r2SCAN+rVV10 predicts that As3 Ca4 (Pbam) has a Bader volume averaged over Ca sites of 14.8 Å³ and a Bader volume averaged over As sites of 39.7 Å³.

r²SCAN gives Sr2Rh3ZnSn4 (P-4m2) a Bader volume averaged over Sr sites of 19.2 Å³, a Bader volume averaged over Rh sites of 24.6 Å³, a Bader volume averaged over Zn sites of 18.1 Å³ and a Bader volume averaged over Sn sites of 24.0 Å³.

r2SCAN+rVV10 predicts that Tl2CeAg2Te4 (C2/m) has a Bader volume averaged over Tl sites of 29.6 Å³, a Bader volume averaged over Ag sites of 21.2 Å³, a Bader volume averaged over Ce sites of 21.2 Å³ and a Bader volume averaged over Te sites of 37.4 Å³.

r²SCAN predicts that Au1 Gd1 Zn2 (Cmcm) has a Bader volume averaged over Gd sites of 18.0 Å³, a Bader volume averaged over Au sites of 25.2 Å³ and a Bader volume averaged over Zn sites of 16.5 Å³.

r²SCAN predicts that Sr3Pt2Ge4 (C2/m) has a Bader volume averaged over Sr sites of 19.4 Å³, a Bader volume averaged over Pt sites of 28.2 Å³ and a Bader volume averaged over Ge sites of 24.8 Å³.

r²SCAN gives Ca2 Ga4 Ir3 Zn1 (P-4m2) a Bader volume averaged over Ca sites of 13.3 Å³, a Bader volume averaged over Ir sites of 26.3 Å³, a Bader volume averaged over Zn sites of 15.4 Å³ and a Bader volume averaged over Ga sites of 15.2 Å³.

r²SCAN gives YScGaAl (F-43m) a Bader volume averaged over Y sites of 16.8 Å³, a Bader volume averaged over Sc sites of 13.2 Å³, a Bader volume averaged over Ga sites of 26.8 Å³ and a Bader volume averaged over Al sites of 27.4 Å³.

r2SCAN+U gives Ni1 O4 V1 (C2/m) a Bader volume averaged over Ni sites of 7.5 Å³, a Bader volume averaged over V sites of 6.7 Å³ and a Bader volume averaged over O sites of 12.9 Å³.

r2SCAN+U predicts that Fe1 Ni2 O6 Sb1 (R3) has a Bader volume averaged over Ni sites of 8.8 Å³, a Bader volume averaged over Fe sites of 7.8 Å³, a Bader volume averaged over Sb sites of 9.0 Å³ and a Bader volume averaged over O sites of 11.7 Å³.

r2SCAN+rVV10 gives C38H30S2 (P-1) a Bader volume averaged over C sites of 10.3 Å³, a Bader volume averaged over H sites of 7.1 Å³ and a Bader volume averaged over S sites of 27.2 Å³.

r2SCAN+U gives CsNpI6 (R-3m) a Bader volume averaged over Cs sites of 43.1 Å³, a Bader volume averaged over Np sites of 21.1 Å³ and a Bader volume averaged over I sites of 53.9 Å³.

r²SCAN gives TiCuZnSn (Pmmm) a Bader volume averaged over Ti sites of 11.2 Å³, a Bader volume averaged over Cu sites of 15.3 Å³, a Bader volume averaged over Zn sites of 15.4 Å³ and a Bader volume averaged over Sn sites of 21.6 Å³.